First-principles data

## BaO$_{6}$SrTi$_{2}$ (Imm2, no. 44)
SevenNet-0 (machine-learned potential) results
unit cell volume: 259.1 Å³
number of atoms in the cell: 20

## F$_{3}$K (R$\bar{3}$m, no. 166)
HSE06 results
volume of the unit cell (hexagonal axes): 184.4 Å³
number of formula units Z: 3